First-principles data

We ran r²SCAN with HSE06 band edges on an oxygen monovacancy (V_O) in ferroelectric orthorhombic hafnium oxide (position 4a, x/a = 0.13, y/b = 0.43, z/c = 0.36) (remark: further charges may be stable) and found that its emission linewidth at 300 K for hole capture by the +1 charge state is 0.63 eV.
We ran HSE06 hybrid DFT on lithium at an interstitial site (Li_i) in zirconia (Pca21) (remark: further charges may be stable) and found that its emission linewidth at 300 K for hole capture by the 0 charge state is 0.66 eV.
When a nitrogen-for-oxygen substitution (N_O) in scheelite-type calcium tungstate is calculated with r²SCAN with HSE06 band edges, the emission FWHM at 300 K for electron capture in charge state 0 is 0.66 eV.